First-principles data

* BiTa₇O₁₉ in P6̄c2, native Bi interstitial: r²SCAN with HSE06 band edges (remark: further charges may be stable) transition level (1+/3+) above Ev 3.37 eV, transition level (1+/3+) below Ec 1.05 eV, donor level (0/1+) above Ev 3.58 eV, donor level (0/1+) below Ec 0.83 eV, acceptor level (1-/0) above Ev 3.85 eV, acceptor level (1-/0) below Ec 0.57 eV
* ZrCuGa₂ in P4/mmm: DFT-r2SCAN DOS at the Fermi level 0.32 per eV per atom
* Sc₃Zn₃C in Fd3̄m: DFT-r2SCAN reflectance at 450 nm 45 %, reflectance at 550 nm 45 %, reflectance at 633 nm 56 %, reflectance at 650 nm 57 %
* Bi₄VTe₇ in P3̄m1: r²SCAN+rVV10 mean on-site interatomic force constant (IFC) for Bi 75 N/m, mean on-site interatomic force constant (IFC) for V 81 N/m, mean on-site interatomic force constant (IFC) for Te 72 N/m
* Rh2Pt3 in I4/mmm: DFT-PBEsol (remark: without LO-TO splitting) top zone-centre optical mode 220 1/cm
* Ca₄YO(BO₃)₃ in Cm: DFT-r2SCAN nearest-neighbour bond length d(B–O) 1.37 angstrom, nearest-neighbour bond length d(Y–O) 2.21 angstrom, nearest-neighbour bond length d(Ca–O) 2.31 angstrom
* CsCu2P in I41/amd, at 1 GPa: AK13 calculated lowest direct band-gap energy E_dir 2.036 eV
* CaCuAs in Pnma, (201)-oriented surface: DFT-r2SCAN γ_surf 0.81 J/m²
* Cs₂RbInO₃ in C2/m: r²SCAN+rVV10 average electron effective mass 0.43 m0
* La2MgPd3Sb4 in P-4m2: DFT-r2SCAN optical absorption per unit volume of a small spherical particle in water between 400 and 700 nm 14 μm²/μm³, optical absorption per unit volume of a small spherical particle in water between 700 and 1350 nm 6.3 μm²/μm³
* Y₂Al₃Sn in Pmm2: DFT-r2SCAN bare intraband plasma frequency ħω_p 3.81 eV, smallest principal value of unscreened ħω_p 3.14 eV, first (lowest) plasmon energy 13.91 eV, localised surface plasmon Q factor (−ε1/ε2) for 633 nm light 0.03, solar absorptance at zero transmittance 46 %, visible light transmittance of a 10 nm film 21 %
* ZrFeCo₄ in F4̄3m: DFT-PBEsol a-axis lattice constant 6.640 angstrom, crystal density 8.684 g/cm^3, mean nearest-neighbor separation 2.474 angstrom, minimum first-shell distance around Co 2.335 angstrom, maximum first-shell bond length around cobalt 2.361 angstrom
* Bi₃InTe₆ in R3m: r²SCAN+rVV10 shifted to the HSE06 gap long-wavelength refractive index 4.80, ε_inf 23.1, real part of the complex refractive index at 589 nm 5.57, long-wavelength refractive-index anisotropy 0.050, Δn(589 nm) 0.640, direct-transition absorption onset at α = 1 × 10⁴ cm⁻¹ 1.16 eV
* Sc₃S₂ in R3̄m: PET-OMAD-S (machine-learned potential) lowest ω_opt(Γ) (< 0 if imaginary) 135.2 1/cm
* Ni₄Zn₃Ge in I4/mmm: DFT-r2SCAN nearest-neighbour bond length d(Ni–Ge) 2.47 angstrom, nearest-neighbour bond length d(Ni–Zn) 2.47 angstrom
* La₄FeIn in Immm: DFT-r2SCAN DOS at the Fermi level 0.79 per eV per atom
* TiP₂TeSe₅ in Cc: r²SCANh magnetization M 0.00 Bohr magnetons per atom
* Ba2IrO4 in I41/acd, (001) surface, ending in O over Ba: DFT-r2SCAN electron work function 1.91 eV
* Cu₂ZnSiSe₂S₂ in C2: DFT-r2SCAN average electron effective mass 0.20 m0
* SrLaY₂NiBi₃S in R3m: r²SCAN+rVV10 formation energy -1.27 eV per atom
* Y₃MgN in Pmmm: DFT-r2SCAN formation energy -0.76 eV per atom
* CaScTe2 in R-3m: G0W0 from r²SCAN G0W0 electron lifetime at 2 eV 1.5 fs, hot-electron inelastic mean free path at 2 eV calculated with G0W0 0.3 nm, hot-electron inelastic mean free path at 5 eV calculated with G0W0 0.7 nm
* Sr₂Zn₃Al₄Si in P4̄m2: DFT-r2SCAN CIELAB lightness 80, colour parameter a* 2, CIE b* -2, CIELAB chroma C* 3
* Sr₂CaMg₂ in P4/mbm: DFT-r2SCAN second-order elastic constant C11 29.1 GPa, second-order elastic constant C12 12.7 GPa, second-order elastic constant C13 18.0 GPa, second-order elastic constant C33 22.3 GPa, second-order elastic constant C44 16.4 GPa, second-order elastic constant C66 10.1 GPa
* 3R-NbS₂, +0.75% shear, axes [112̄0] and [11̄00]: optB88-vdW lowest ω_opt(Γ) (< 0 if imaginary) 206.9 1/cm
* CsSc₂OTe₂ in P4/mmm: DFT-PBEsol bulk modulus 41 GPa
* CaLa₂SbN in P4/mmm: r²SCAN+rVV10 Im ε_inter at ħω = 3 eV 7.2, Im ε_inter at ħω = 5 eV 8.0
* FeI3Cl4 in Imm2: r²SCAN+U+rVV10 Bader volume averaged over Fe sites 11.2 Å^3, Bader volume averaged over I sites 43.4 Å^3, Bader volume averaged over Cl sites 35.5 Å^3
* Ca2SiS4 in Pnma, S vacancy, site 8d at 0.17 0.54 0.27, in the growth that favours it most: r²SCAN with HSE06 band edges (remark: further charges may be stable) formation energy with the Fermi level at midgap 2.19 eV
* TaAu₅ in C2/m: DFT-r2SCAN nearest-neighbour bond length d(Ta–Au) 2.82 angstrom, nearest-neighbour Au–Au distance 2.86 angstrom
* CsCdZn₃As₃ in Pmm2: r²SCAN+rVV10 formation energy -0.36 eV per atom
* YHfCu in Cmcm: DFT-r2SCAN nearest-neighbour bond length d(Hf–Cu) 2.67 angstrom, nearest-neighbour bond length d(Y–Cu) 3.00 angstrom